DFT results

| Crystal | Symmetry | Theory | Result | experiment |
|---|---|---|---|---|
| Ta2VO6(AsO4) | P21/c | r2SCAN+rVV10 | calculated density 5.08 g/cm3; cohesion energy 6.34 eV per atom | - |
| sodium lithium iodide Na<sub>2</sub>LiI<sub>5</sub> | C2/m | r2SCAN+rVV10 | calculated density 4.15 g/cm3; energy relative to competing phases 34 meV/atom; cohesion energy 2.44 eV per atom | - |
| metavanadic acid (VO<sub>2</sub>(OH)) | Cc | DFT (r2SCAN) | calculated density 3.58 g/cm3; energy relative to competing phases 53 meV/atom; cohesion energy 5.10 eV per atom | - |
| RhAsSe | Pca21 | DFT (r2SCAN) | calculated density 8.02 g/cm3; energy relative to competing phases -131 meV/atom; cohesion energy 4.29 eV per atom | RhAsSe (pyrite type, Pa-3): density = 8.16 g/cm³ (298 K, X-ray density) |
| Li<sub>7</sub>Ti<sub>2</sub>Ag<sub>6</sub> intermetallic | I4/mmm | DFT (PBEsol) | calculated density 5.50 g/cm3; DOS at E<sub>F</sub> 0.45 per eV per atom | - |
| Fe<sub>3</sub>OHCl<sub>5</sub> | Cm | r2SCAN+rVV10 | calculated density 3.34 g/cm3; cohesion energy 3.82 eV per atom | - |
| thorium tin arsenide ThSnAs<sub>2</sub> | P4/mmm | DFT (PBE) | calculated density 7.63 g/cm3; energy relative to competing phases 128 meV/atom; cohesion energy 4.53 eV per atom; DOS at E<sub>F</sub> 0.45 per eV per atom | - |
| Li3Be2I7 | C2/m | r2SCAN+rVV10 | calculated density 4.18 g/cm3; energy relative to competing phases 42 meV/atom; cohesion energy 2.87 eV per atom | - |